DFT results

formula  symmetry  method  other spins edge below the valence band top [eV]  other spins edge above the conduction band bottom [eV]
UCl3·6H2O  P2/c  r2SCAN+rVV10  4.42  0.09
ZnGa$_2$VO$_6$  #15  r2SCAN+U  1.48  0.76
Tl2Cd3PuF12  R-3m  r2SCAN+U  0.19  0.94
Cs$_2$CeAcS$_4$  #10  r2SCAN+rVV10  1.96  0.05
RbU(PO$_4$)$_2$  #164  r2SCAN+U  0.09  0.24
K$_3$Sc$_3$NpTe$_8$  #166  r2SCAN+rVV10  0.23  0.70
NaMgCrF6  P-31c  r2SCAN+U  2.26  0.80
Er$_7$FeI$_{12}$  #148  r2SCAN+rVV10  0.12  0.13
NiV$_5$(PO$_4$)$_6$  #1  r2SCAN+U  0.99  0.23
SrAgZn2F8  I-4  r²SCAN  0.22  4.01
K2LaNpTe4  P2/m  r2SCAN+rVV10  0.95  0.24
RbCdPuS$_3$  #11  r2SCAN+rVV10  1.82  0.53
MgCrVS$_4$  #74  r²SCAN  0.75  0.79
SrAmO$_4$  #57  r²SCAN  1.08  1.41
Ni$_2$Ti$_3$V(PO$_4$)$_6$  #1  r2SCAN+U  0.92  0.02
FePaF$_6$  #71  r2SCAN+U  1.35  0.04